Calculated properties

We ran PBE0 on AsInS4 [I-4] and found that its calculated VBM–CBM gap is 3.84 eV. We ran DD-r2SCANH on FMgPS3 [R-3] and found that its calculated VBM–CBM gap is 4.67 eV. We ran HISS on KRh2P2 [I4/mmm] and found that its calculated VBM–CBM gap is 0.00 eV. We ran r2SCAN+rVV10 on C13H11BF2N2O [P-1] and found that its calculated VBM–CBM gap is 2.70 eV. We ran hybrid DFT (HSE06) on C17H18N2O [P21] and found that its calculated VBM–CBM gap is 5.02 eV. When AgCuS2Tl2 [P-4m2] is calculated with r2SCAN+SOC, the calculated VBM–CBM gap is 0.51 eV. When UCm4O10 [I4/m] is calculated with hybrid DFT (HSE06), the calculated VBM–CBM gap is 0.00 eV. We ran DFT-PBEsol on a (0 0 1)-oriented surface of Nb6Ti2Zr [C2/m] (14.0 Å film) and found that its calculated VBM–CBM gap is 0.00 eV.